Simulation summary

* Sr3LaCo2Ta2O12 in P1: r2SCAN+U unit cell volume 506.0 Å³, number of formula units Z 2, volume per atom 12.65 Å³
* GaB2AlN3As in Pm: DFT (LDA) cell volume V 80.61 Å³, number of formula units Z 1